Computed values

r2SCAN+rVV10 run on Tl2ZrBr2Cl4 in C2/m finished: distance to the next valence band = 0.08 eV
r2SCAN+rVV10 run on tetragonal Fr2HgPdCl6 in I4/mmm finished: distance to the next valence band = 0.41 eV